Simulation summary

Task: estimate the HSE06 hybrid DFT result for antiferroelectric NaCN (001) (9.7 Å thick).
Answer: surface energy 0.4 J/m^2

Task: estimate the r²SCAN+rVV10 result for Cs₂Ce₂Se₃S in P3m1.
Answer: ΔE_hull 2 meV atom⁻¹, E_coh per atom 4.73 eV/atom and mass density 4.98 g/cm3

Q: What does r2SCAN meta-GGA give for CaLa₂Ir in R3̄m?
A: The principal EFG component Vzz at the Ca site is 0.17 ×10²¹ V/m², the EFG asymmetry (Ca) is 0.00, the Ca quadrupolar coupling constant CQ (absolute value) is 0.169 MHz and the max. NQR freq. (Ca) is 0.036 MHz.

Q: What does r2SCAN meta-GGA give for Ti₂CrIr₂AuAl₂ in P4̄m2?
A: The cell volume per atom is 15 A^3/atom.